First-principles data

LiCa$_{6}$Cu$_{5}$BiP$_{5}$ (P-62m, #189)
functional: r²SCANh
conventional cell volume: 353.9 Å³
number of atoms in the cell: 18
volume per atom: 19.66 Å³

Bi$_{2}$AsS (R-3m, #166)
functional: r²SCAN+rVV10
unit cell volume (hexagonal axes): 309.6 Å³
number of formula units Z: 3